First-principles data

| compound | space group | system | theory | mobility of electrons at 300 K by AMSET along the second-best axis [cm²/(V s)] | share of polar phonons in the pure crystal's scattering of electrons at 300 K [%] | rate at which polar phonons scatter electrons in the pure crystal at 300 K [per ps] | mobility with 10¹⁹ electrons per cm³ at 300 K by AMSET [cm²/(V s)] | conductivity with 10¹⁹ electrons per cm³ at 300 K by AMSET [S/cm] | peak power factor with electrons at 300 K by AMSET along the best axis [μW/(cm K²)] |
|---|---|---|---|---|---|---|---|---|---|
| perovskite strontium stannate | Pnma, #62 | temperature: 300, carriers: electrons, doping: 19 | r²SCAN | 74 | 97 | 61.1 | 90 | 145 | 3.4 |